First-principles data

We ran PBEsol on ZnCu4In (F-43m) (on the lattice of MgCu4In) and found that its calculated energy gap is 0.0 eV.